NaGa$_2$Cr$_2$O$_4$ (P-3m1)
functional: r2SCAN+U
conventional cell volume (Z = 2): 212.9 Å³

simple cubic Sn
functional: MS2
conventional cell volume (1 atom): 27.64 Å³

Au$_{2}$PrSi$_{2}$ (I4/mmm)
functional: PBE
unit cell volume: 195.0 Å³
number of formula units Z: 2
volume per atom: 19.50 Å³

Eu$_2$Si$_5$N$_8$ (Pmn2$_1$)
functional: r2SCAN
cell volume V (30 atoms): 361.5 Å³

ordered MgS$_{0.6}$Se$_{0.4}$ (Cm)
functional: PET-OMAD-S (machine-learned potential)
volume of the unit cell (20 atoms): 478.1 Å³

K2Mg2AsBi (P4mm)
functional: LDA
cell volume V: 171.0 Å³
number of formula units Z: 1
volume per atom: 28.50 Å³

Ni2Pd (Fd-3m)
functional: r2SCAN
conventional cell volume (Z = 8): 290.6 Å³

Ga(NH$_2$)F$_2$ (Amm2)
functional: r2SCAN+rVV10
cell volume V: 114.5 Å³
number of formula units Z: 2